DFT results

Nb6SnBi (Pm-3) was studied in r2SCAN, where its Drude plasma energy ħΩ_p equals 2.94 eV, its root-mean-square Fermi velocity equals 2.24 ×10⁵ m/s and its ρλ equals 15.4 ×10⁻¹⁶ Ω m².
Within r2SCAN, In₅Cu₂Sr (Immm, No. 71) is found to have an average QTAIM charge of Sr of 1.40 e, an average QTAIM charge of Cu of -0.50 e and an average QTAIM charge of In of -0.08 e.
aluminium monoxycarbide (P4̄m2, No. 115) was studied in LDA, where its V/N equals 11.0 A^3/atom.
Within r2SCAN+U, WIn₂TlF₈ (C2/m, No. 12) is found to have a W-site μ_spin magnitude (incl. SOC) of 0.91 Bohr magnetons.
Ga₇Zn₂Y₃ (Cmmm, No. 65) was studied in r2SCAN, where its interband ε2 at 3 eV equals 17 and its interband ε2 at 5 eV equals 7.1.
Gold diffusing interstitially in wurtzite aluminium nitride (q=+1) was studied in RPA+ on HSE06's orbitals (remark: r2SCAN's value in the smaller cell, where this and the later corrections are taken, differs from the larger cell's by 0.26 eV; this method missed its lab check), where its migration energy within the (0 0 1) plane equals 1.24 eV.
Within HSE06, ZnCd₃Se₃Te (Pm, No. 6) is found to have a lattice parameter along the a axis of 7.092 Å, a lattice parameter b of 4.348 Å, a length of lattice vector c of 7.515 Å, a density of 5.497 g/cm^3, an average nearest-neighbor distance of 2.590 Å and an angle between the a and c axes of the conventional cell of 90.28 deg.
Within HSE06, interstitial O in amorphous In2O3 (remark: this method failed its lab check; a learned potential made the glass) is found to have a std. dev. of the +1/0 charge transition level (above VBM, over sites) of 0.32 eV, a std. dev. of the -1/-2 charge transition level (above VBM, over sites) of 0.17 eV and a std. dev. of the 0/-2 charge transition level (above VBM, over sites) of 0.17 eV.
Y2Ir3Cu (R-3m) was studied in r2SCAN, where its unscreened Drude plasma energy equals 4.00 eV, its ħω of the lowest plasmon equals 13.74 eV, its plasmonic quality factor −ε1/ε2 at 633 nm equals 0.12, its percentage of solar radiation absorbed by an opaque slab equals 38 %, its visible light transmittance of a 10 nm film equals 21 % and its spectral width of the indefinite-permittivity range equals 0.00 eV.
Within HSE06, RbPbAsCl6 (P312) is found to have a theoretical minimum direct energy gap of 3.95 eV, a theoretical band gap with SOC of 3.73 eV and a theoretical direct gap Eg,dir with spin-orbit coupling included of 3.73 eV.
Within r2SCAN, YCo2GeP (I4mm) is found to have a V/N of 14.7 A^3/atom.
Within r2SCAN with HSE06 band edges, the point defect V_O in NaYPO₄F (C2/m, No. 12) (4i Wyckoff site with reduced coordinates (0.24, 0, 0.99)) is found to have a no-phonon line energy for electron trapping by the defect in charge state +2 of 4.02 eV, an E_rel (e⁻ capture at q = +2) of 3.40 eV, a mean phonon energy ħω for electron capture at q = +2 of 19 meV, a lower limit on the Huang–Rhys factor for electron capture by a center of charge +2 of 175.4 and a configuration-coordinate crossing-point barrier for electron capture by the +2 charge state of 0.03 eV.
The point defect V_O in mercury titanate (P2₁/c, No. 14) was studied in the study of a defect (r2SCAN, against HSE06's band edges), where its formation energy of the defect with the Fermi level at mid-gap, under growth conditions that favour it equals 0.99 eV.
Within r2SCAN with spin–orbit coupling, InBiS₂ (C2/c, No. 15) (remark: The undoped crystal's own electrons and holes change the coefficient by 10 μV/K or more up to 10²¹ per cm³ at 300 K, up to 10²¹ at 600 K and up to 10²¹ at 900 K, and the second set's often at heavier doping and lower temperature too. Those values, of which some even have their sign reversed, hang on the overlap, and on giving electrons and holes the same relaxation time. r2SCAN can close a real gap. HSE06 gives these bands no gap) is found to have an undoped conductivity σ divided by scattering time τ at 300 K of 240 ×10¹⁸ per Ω m s, an undoped conductivity σ divided by scattering time τ at 600 K of 240 ×10¹⁸ per Ω m s and an undoped conductivity σ divided by scattering time τ at 900 K of 240 ×10¹⁸ per Ω m s.
Within r2SCAN+rVV10, Pu₂ScNa₃Se₆ (C2/m, No. 12) is found to have a convex hull distance ΔE_hull of 10 meV atom⁻¹, an atomisation energy per atom of 4.38 eV per atom, a density of 5.92 g/cm^3 and a formation energy E_f calculated with spin–orbit coupling (SOC) of -1.768 eV per atom.
Within r2SCAN+rVV10, GaInMgSe₄ (I4̄, No. 82) is found to have a magnitude of CQ(In) of 8.38 MHz, a maximum indium nuclear quadrupole resonance (NQR) frequency of 1.40 MHz, a zz component of the Ga electric-field-gradient tensor in its principal axis system of -0.32 ×10²¹ V/m², a η of the EFG at Ga of 0.00, a magnitude of CQ(Ga) of 1.33 MHz and a maximum gallium nuclear quadrupole resonance (NQR) frequency of 0.664 MHz.
Ca on Zr's site next to Ca on Zr's site in monoclinic ZrO2 (P21/c) was studied in r2SCAN (remark: the host may rearrange around Ca_Zr–Ca_Zr(-2)), where its (2−/4−) charge transition level above the VBM equals 1.20 eV.
Within r2SCAN+rVV10, YDyRb₂Se₄ (P2/m, No. 10) is found to have a mean Bader basin volume V_Bader of Rb of 28.0 Å³, a mean Bader basin volume V_Bader of Dy of 16.6 Å³, a mean Bader basin volume V_Bader of Y of 15.4 Å³ and a mean Bader basin volume V_Bader of Se of 38.1 Å³.
In₂AuTe (Pmn2₁, No. 31) was studied in HSE06, where its theoretical bandgap energy equals 0.00 eV.
Within r2SCAN, Mg6Zn5Sn (Immm) is found to have a resistivity–mean free path product along the worst axis of 10.9 ×10⁻¹⁶ Ω m².
Within r2SCAN+U, NiBaO₂ (Cmcm, No. 63) is found to have a s11(0 K) of 7.60 1/TPa, a s22(0 K) of 8.31 1/TPa, a s33(0 K) of 7.61 1/TPa, a s12(0 K) of -3.01 1/TPa, a s13(0 K) of 0.02 1/TPa and a s23(0 K) of -2.63 1/TPa.
Within r2SCAN+rVV10, Cs2NpTe3 (Cmcm) is found to have a conduction-band density-of-states effective mass of 2.5 mₑ, a conduction band effective density of states Nc at 300 K of 9.9e+19 cm^-3, an energy separation to the next conduction band of the same spin of 0.11 eV, a hole effective mass mh* of 0.29 mₑ, a hole DOS effective mass of 3.9 mₑ and a hole effective density of states (Nv) at 300 K of 2e+20 cm^-3.
epsilon-Al₈Fe₅ was studied in r2SCAN, where its number of electrons in occupied 3d states per Fe atom equals 6.9, its band center ε_3d − EF of occupied Fe states equals -2.61 eV, its number of electrons in occupied 3p states per Al atom equals 2.4 and its band center ε_3p − EF of occupied Al states equals -4.43 eV.
TiLaGe (P4/nmm, No. 129) was studied in r2SCAN, where its average QTAIM charge of La equals 1.12 e, its average QTAIM charge of Ti equals 0.92 e and its average QTAIM charge of Ge equals -2.04 e.
Within r2SCAN+U, VCo₂O₄ (Pmn2₁, No. 31) is found to have a ΔHf of -1.75 eV per atom.
Within r2SCAN+rVV10, GdLiCs₂I₆ (Fm3̄m, No. 225) is found to have a mean Bader basin volume V_Bader of Cs of 42.7 Å³, a mean Bader basin volume V_Bader of Li of 4.1 Å³, a mean Bader basin volume V_Bader of Gd of 17.8 Å³ and a mean Bader basin volume V_Bader of I of 52.3 Å³.
SnTi₃N (Pm3̄m, No. 221) was studied in r2SCAN, where its modulus of rigidity equals 75 GPa and its tensile modulus equals 193 GPa.
PdNiCuSe₄ (Imma, No. 74) was studied in r2SCAN, where its average QTAIM charge of Cu equals 0.46 e, its average QTAIM charge of Ni equals 0.61 e, its average QTAIM charge of Pd equals 0.33 e and its average QTAIM charge of Se equals -0.35 e.
AgVO3 (P21/m) was studied in r2SCAN, where its electron effective mass equals 1.60 mₑ.
Within r2SCAN+U, Co₇Li₉O₁₆ (P1̄, No. 2) is found to have a largest sphere-integrated spin magnetic moment of 0.89 Bohr magnetons.
Ti6O7 (P-1) was studied in r2SCAN+U, where its volume scaling exponent of the magnetic moment equals 3.58 and its B equals 171 GPa.
Within r2SCAN+rVV10, Nb₃FeSe₈S₂ (Pm, No. 6) is found to have a mean Bader basin volume V_Bader of Fe of 10.7 Å³, a mean Bader basin volume V_Bader of Nb of 12.8 Å³, a mean Bader basin volume V_Bader of Se of 25.1 Å³ and a mean Bader basin volume V_Bader of S of 24.3 Å³.